Computed values

1. Sr2BiF2 [I4/mmm], (114) surface: r2SCAN+rVV10 surface formation energy 0.7 J m-2
2. Pd5TeSe8 [Cm]: DFT-r2SCAN DOS at E<sub>F</sub> 0.47 per eV per atom
3. AlB2-type B<sub>2</sub>U: DFT-PBE formation energy -0.6 eV atom⁻¹; vs expt.: formation enthalpy -39.3 kcal/mol (298 K)
4. CdS<sub>3</sub>TeZn<sub>3</sub> [P3m1], uniaxial strain ε = -1.5% along [1-100]: Stillinger-Weber (force field) frequency of the lowest Γ-point optical mode (negative values denote imaginary frequencies) 56.61 1/cm
5. fluorite-type Cl<sub>2</sub>Sr: DFT-HSE06 computed direct band gap 6.82 eV; vs expt.: band gap 7.5 eV
6. B<sub>2</sub>Ru<sub>2</sub>Y [I4/mmm]: DFT-r2SCAN V<sub>zz</sub>(Y) -13.7 ×10²¹ V/m², asymmetry parameter η of the Y EFG tensor 0.00, V<sub>zz</sub>(Ru) 15.3 ×10²¹ V/m², asymmetry parameter η of the Ru EFG tensor 0.00, abs(C<sub>Q</sub>) for Ru 170 MHz, highest Ru NQR frequency 51.1 MHz
7. As<sub>2</sub>Co<sub>2</sub>EuO<sub>8</sub> [R-3]: r2SCAN+U minimum arsenic–oxygen bond distance d<sub>min</sub> 1.66 angstrom, minimum cobalt–oxygen bond distance d<sub>min</sub> 2.07 angstrom, minimum europium–oxygen bond distance d<sub>min</sub> 2.89 angstrom
8. rhombohedral Al<sub>2</sub>O<sub>3</sub> (01-12) covered by TcP<sub>3</sub> (100): r2SCAN+rVV10 with HSE06 band edges VBO (TcP<sub>3</sub> − Al<sub>2</sub>O<sub>3</sub>) 4.14 eV, CBO (TcP<sub>3</sub> − Al<sub>2</sub>O<sub>3</sub>) -3.10 eV